{"compound": "hexagonal BN(0001)/orthorhombic Pb3O4(110) interface", "method": "r2SCAN+rVV10", "ideal work of separation [J m-2]": 0.31, "shortest interatomic distance across the interface [Å]": 3.14, "interface dipole Δ [eV]": -0.19}
{"compound": "trigonal CaMg2Sb2(0001)/tetragonal CdSiAs2(110) interface", "method": "r2SCAN+rVV10", "ideal work of separation [J m-2]": 0.68, "shortest interatomic distance across the interface [Å]": 2.52, "interface dipole Δ [eV]": -0.97}
{"compound": "orthorhombic Ru2Si(100)/chalcopyrite CaGeN2(110) interface, fit 2", "method": "r2SCAN+rVV10", "remark": "this method failed a lab check: work of separation", "ideal work of separation [J m-2]": 2.89}
{"compound": "orthorhombic BaTiO3(010)/orthorhombic P2O5(100) interface", "method": "r2SCAN+rVV10", "ideal work of separation [J m-2]": 1.18, "shortest interatomic distance across the interface [Å]": 1.50, "interface dipole Δ [eV]": -2.17}
{"compound": "cubic InSb(110)/zircon-type CaCrO4(100) interface", "method": "r2SCAN+rVV10", "ideal work of separation [J m-2]": 0.48, "shortest interatomic distance across the interface [Å]": 2.29, "interface dipole Δ [eV]": -0.48}
{"compound": "TiSi2(010) [Cmcm]/α-W(100) interface", "method": "r2SCAN+rVV10", "ideal work of separation [J m-2]": 5.17, "shortest interatomic distance across the interface [Å]": 2.45, "work function of TiSi2 minus that of W [eV]": 0.953}
{"compound": "Pd(001)/Al-terminated Ti2AlN(0001) (211 MAX structure) interface", "method": "r2SCAN+rVV10", "remark": "this method failed its lab check", "ideal work of separation [J m-2]": 5.16, "W_adh (upper limit 2 × metal surface energy) [J m-2]": 4.20, "contact angle [degrees]": 0}
{"compound": "tetragonal Ca4As2O(101)/rhombohedral RbHoS2(11-20) interface, fit 2", "method": "r2SCAN+rVV10", "ideal work of separation [J m-2]": 0.845, "shortest interatomic distance across the interface [Å]": 2.71, "interface dipole Δ [eV]": -0.240}
{"compound": "orthorhombic InGaN2(010) [wurtzite (10-10)]/orthorhombic CaSc2O4(100) interface", "method": "r2SCAN+rVV10", "ideal work of separation [J m-2]": 0.92, "shortest interatomic distance across the interface [Å]": 2.12, "interface dipole Δ [eV]": 1.32}
{"compound": "hexagonal BN(0001)/hexagonal WS2(0001) interface", "method": "r2SCAN+rVV10", "ideal work of separation [J m-2]": 0.374, "shortest interatomic distance across the interface [Å]": 3.18, "interface dipole Δ [eV]": -0.171}
{"compound": "tetragonal LaOCl(001)/cubic GaAs(100) interface", "method": "r2SCAN+rVV10", "ideal work of separation [J m-2]": 0.490, "shortest interatomic distance across the interface [Å]": 2.82, "interface dipole Δ [eV]": -0.114}
{"compound": "tetragonal Ba2TiSi2O8(100)/hexagonal MoSe2(0001) interface", "method": "r2SCAN+rVV10", "ideal work of separation [J m-2]": 0.277, "shortest interatomic distance across the interface [Å]": 3.00, "interface dipole Δ [eV]": -0.438}
{"compound": "tetragonal Cu2HgSiTe4(001)/orthorhombic CaNb2O4(100) interface", "method": "r2SCAN+rVV10", "ideal work of separation [J m-2]": 1.13, "shortest interatomic distance across the interface [Å]": 2.67, "interface dipole Δ [eV]": 0.71}
{"compound": "cubic NiAl(110)/tetragonal SnO2(100) interface", "method": "r2SCAN+rVV10", "remark": "this method failed a lab check: work of separation", "ideal work of separation [J m-2]": 2.16}
{"compound": "P63/mmc WS2(0001) on I41/amd Mg2NF(101)", "method": "r2SCAN+rVV10", "ideal work of separation [J m-2]": 0.39, "shortest interatomic distance across the interface [Å]": 2.89, "interface dipole Δ [eV]": 0.54}
{"compound": "trigonal Te(10-10)/rhombohedral Ba3Nb2O8(01-15) interface", "method": "r2SCAN+rVV10", "ideal work of separation [J m-2]": 0.34, "shortest interatomic distance across the interface [Å]": 2.81, "interface dipole Δ [eV]": -0.01}